Computed values

| crystal | symmetry | case | method | remark | result | experiment |
|---|---|---|---|---|---|---|
| Ta2MnNi9 | P4/mmm | - | r2SCAN | - | net spin moment 0.0 μ_B/atom | - |
| PrCoGe3 | No. 107 | - | r2SCAN | - | orbital-resolved DOS at EF for Pr 5d (eV⁻¹ per Pr atom) 0.25; orbital-resolved DOS at EF for Co 3d (eV⁻¹ per Co atom) 0.60; orbital-resolved DOS at EF for Ge 4s (eV⁻¹ per Ge atom) 0.045; orbital-resolved DOS at EF for Ge 4p (eV⁻¹ per Ge atom) 0.21 | - |
| Bi2MoO6 | No. 121 | - | r2SCAN | - | density ρ 7.20 g/cm^3 | Bi2MoO6 (koechlinite, Pca21): density = 8.29 g/cm³ (calculated from X-ray cell) |
| Ag2CdGeS3Te | Pm | - | PET-OMAD-S (machine-learned potential) | - | formation enthalpy -0.3 eV per atom | - |
| Ti2PdAu2 | No. 63 | - | r2SCAN | - | net spin moment 0.0 μ_B/atom | - |
| Pd(111)/Ni2Si(001) interface | - | - | r2SCAN+rVV10 | - | work of separation 4.50 J/m2; shortest nearest-neighbor distance across the interface 2.28 Å; ΔΦ (Pd relative to Ni2Si) 0.281 eV | - |
| ZnNiFe4O8 | No. 160 | - | r2SCAN+U | - | basal-plane hole effective mass 10 mₑ; m*h,∥c 4.6 mₑ | - |
| glassy SiO2-Y2O3-K2O-CaO (18.4 mol% Y2O3, 8.2 mol% K2O and 7.6 mol% CaO, balance SiO2) | - | - | r2SCAN+rVV10 | a learned potential made the glass | average BEC of Ca 2.39 e; average BEC of K 1.21 e; average BEC of O -1.84 e; average BEC of Si 3.11 e; average BEC of Y 3.56 e | - |
| BZT (barium zinc tantalum oxide) | - | (10-10)-oriented surface, outermost layer a half layer of BaZnO, subsurface 2 O, from the bulk band edges | r2SCAN | - | surface IP 5.3 eV | - |
| Ti2Si3C5 | No. 156 | - | r2SCAN | - | softest optical mode frequency at q = 0 (negative if unstable) 94.40 cm⁻¹; average lattice thermal conductivity at room temperature 88.04 W/m-K; lattice thermal conductivity κ⊥ (normal to c) at room temperature 118.0 W/m-K; average lattice thermal conductivity of the isotopically pure crystal at room temperature 97.17 W/m-K | - |
| BaGaSn | P-6m2 | - | r2SCAN | - | hyperbolic bandwidth 0.20 eV; avg. Im ε_inter for λ from 800 to 2500 nm 11 | - |
| zirconium orthosilicate (ZrSiO4) | No. 141 | P_Si | HSE06 | shallow levels aren't counted | most positive stable net charge 1 e | - |